| crystal | space group | method | total magnetization excluding the 4f moments of dysprosium [μB per formula unit] |
|---|---|---|---|
| GdDySe2I2 | Pmm2, orthorhombic | r²SCAN+rVV10 | 0.00 |